Simulation summary

[DFT (r2SCAN)] Pt₄Au (space group No. 71): absorption cross section per unit volume of a small sphere in water from 400 to 700 nm = 13 μm²/μm³, absorption cross section per unit volume of a small sphere in water from 700 to 1350 nm = 2.1 μm²/μm³
[DFT (r2SCAN)] Ni₂₁Sb₂P₆ (space group No. 225): absorption cross section per unit volume of a small sphere in water from 400 to 700 nm = 15 μm²/μm³, absorption cross section per unit volume of a small sphere in water from 700 to 1350 nm = 5.6 μm²/μm³
[DFT (r2SCAN)] GdCu4Au (space group F-43m): absorption cross section per unit volume of a small sphere in water from 400 to 700 nm = 16 μm²/μm³, absorption cross section per unit volume of a small sphere in water from 700 to 1350 nm = 9.0 μm²/μm³
[DFT (r2SCAN)] La₂Cu₇Ga₃ (space group No. 10): absorption cross section per unit volume of a small sphere in water from 400 to 700 nm = 22 μm²/μm³, absorption cross section per unit volume of a small sphere in water from 700 to 1350 nm = 4.8 μm²/μm³
[DFT (r2SCAN)] Ba2NiZn6 (space group P-3m1): absorption cross section per unit volume of a small sphere in water from 400 to 700 nm = 24 μm²/μm³, absorption cross section per unit volume of a small sphere in water from 700 to 1350 nm = 6.1 μm²/μm³
[DFT (r2SCAN)] LaCu₄Si₃ (space group No. 123): absorption cross section per unit volume of a small sphere in water from 400 to 700 nm = 17 μm²/μm³, absorption cross section per unit volume of a small sphere in water from 700 to 1350 nm = 8.0 μm²/μm³
[DFT (r2SCAN)] NbIn (space group No. 139): absorption cross section per unit volume of a small sphere in water from 400 to 700 nm = 9.9 μm²/μm³, absorption cross section per unit volume of a small sphere in water from 700 to 1350 nm = 4.1 μm²/μm³
[DFT (r2SCAN)] Ag₂Te (space group No. 19): absorption cross section per unit volume of a small sphere in water from 400 to 700 nm = 9.8 μm²/μm³, absorption cross section per unit volume of a small sphere in water from 700 to 1350 nm = 1.5 μm²/μm³
[DFT (r2SCAN)] Sr2AgGa3Al4 (space group P-4m2): absorption cross section per unit volume of a small sphere in water from 400 to 700 nm = 10 μm²/μm³, absorption cross section per unit volume of a small sphere in water from 700 to 1350 nm = 5.8 μm²/μm³
[DFT (r2SCAN)] Ca3Pd8Pt (space group R-3m): absorption cross section per unit volume of a small sphere in water from 400 to 700 nm = 21 μm²/μm³, absorption cross section per unit volume of a small sphere in water from 700 to 1350 nm = 4.7 μm²/μm³
[DFT (r2SCAN)] V₂Ni₉Pt (space group No. 123): absorption cross section per unit volume of a small sphere in water from 400 to 700 nm = 8.9 μm²/μm³, absorption cross section per unit volume of a small sphere in water from 700 to 1350 nm = 2.6 μm²/μm³
[DFT (r2SCAN)] Y₂ScRhGa₃Ge₂ (space group No. 38): absorption cross section per unit volume of a small sphere in water from 400 to 700 nm = 10 μm²/μm³, absorption cross section per unit volume of a small sphere in water from 700 to 1350 nm = 2.9 μm²/μm³
[DFT (r2SCAN)] ZnInAl (space group No. 11): absorption cross section per unit volume of a small sphere in water from 400 to 700 nm = 5.6 μm²/μm³, absorption cross section per unit volume of a small sphere in water from 700 to 1350 nm = 2.0 μm²/μm³
[DFT (r2SCAN)] La₂Rh₂Pd (space group No. 71): absorption cross section per unit volume of a small sphere in water from 400 to 700 nm = 11 μm²/μm³, absorption cross section per unit volume of a small sphere in water from 700 to 1350 nm = 4.6 μm²/μm³
[DFT (r2SCAN)] Ca2ZnGe3 (space group Pmm2): absorption cross section per unit volume of a small sphere in water from 400 to 700 nm = 11 μm²/μm³, absorption cross section per unit volume of a small sphere in water from 700 to 1350 nm = 11 μm²/μm³
[DFT (r2SCAN)] ScIrIn₂ (space group No. 63): absorption cross section per unit volume of a small sphere in water from 400 to 700 nm = 12 μm²/μm³, absorption cross section per unit volume of a small sphere in water from 700 to 1350 nm = 6.1 μm²/μm³
[DFT (r2SCAN)] NbNiAuAl (space group No. 99): absorption cross section per unit volume of a small sphere in water from 400 to 700 nm = 15 μm²/μm³, absorption cross section per unit volume of a small sphere in water from 700 to 1350 nm = 7.1 μm²/μm³
[DFT (r2SCAN)] LaCuGeF (space group P4/nmm): absorption cross section per unit volume of a small sphere in water from 400 to 700 nm = 14 μm²/μm³, absorption cross section per unit volume of a small sphere in water from 700 to 1350 nm = 8.3 μm²/μm³
[DFT (r2SCAN)] Zr5CSb3 (space group P63/mcm): absorption cross section per unit volume of a small sphere in water from 400 to 700 nm = 13 μm²/μm³, absorption cross section per unit volume of a small sphere in water from 700 to 1350 nm = 5.3 μm²/μm³
[r2SCAN+rVV10] Y₅Bi₄Te (space group No. 71): absorption cross section per unit volume of a small sphere in water from 400 to 700 nm = 11 μm²/μm³, absorption cross section per unit volume of a small sphere in water from 700 to 1350 nm = 4.1 μm²/μm³
[DFT (r2SCAN)] SmZn₁₂ (space group No. 139): absorption cross section per unit volume of a small sphere in water from 400 to 700 nm = 8.0 μm²/μm³, absorption cross section per unit volume of a small sphere in water from 700 to 1350 nm = 4.0 μm²/μm³
[DFT (r2SCAN)] Y₃Pt₂Ge₃ (space group No. 63): absorption cross section per unit volume of a small sphere in water from 400 to 700 nm = 14 μm²/μm³, absorption cross section per unit volume of a small sphere in water from 700 to 1350 nm = 5.7 μm²/μm³
[DFT (r2SCAN)] La₅PdGa₄ (space group No. 123): absorption cross section per unit volume of a small sphere in water from 400 to 700 nm = 18 μm²/μm³, absorption cross section per unit volume of a small sphere in water from 700 to 1350 nm = 3.8 μm²/μm³
[DFT (r2SCAN)] ScMgIn₆ (space group No. 123): absorption cross section per unit volume of a small sphere in water from 400 to 700 nm = 9.4 μm²/μm³, absorption cross section per unit volume of a small sphere in water from 700 to 1350 nm = 2.1 μm²/μm³